Simulation summary

r2SCAN+rVV10 run on Pm-3m ScPt(110) on P4/nmm BiOCl(001) finished: shortest interatomic distance across the interface = 2.62 Å